Calculated properties

TaGeSi [C2/c] / r²SCAN+SOC / unit cell volume (12 atoms): 184.9 Å³
tetragonal Ga2PbTe4 [I-4m2, No. 119] / DFT-PBEsol / unit cell volume: 430.8 Å³ / number of atoms in the cell: 14
tetragonal Ag3GeS4 [I-42m, No. 121] / DFT-r2SCAN / unit cell volume (Z = 2): 357.8 Å³
Ti2Co3Al [P4/mmm] / MACE-MPA-0 (machine-learned potential) / unit cell volume (6 atoms): 76.39 Å³
tetragonal As2BiGa3 [I-4m2, No. 119] / MACE-MPA-0 (machine-learned potential) / unit cell volume (Z = 2): 319.4 Å³
tetragonal BiLiZr [P4/nmm, No. 129] / DFT-HSE06 / unit cell volume (6 atoms): 148.4 Å³ / volume per atom: 24.73 Å³
trigonal Ca2P2Sr [P-3m1, No. 164] / PBE0 / unit cell volume (Z = 1): 143.0 Å³ / volume per atom: 28.61 Å³
trigonal Au7NiPd [P-31m, No. 162] / PET-OMat-S (machine-learned potential) / unit cell volume: 303.8 Å³ / number of atoms in the cell: 18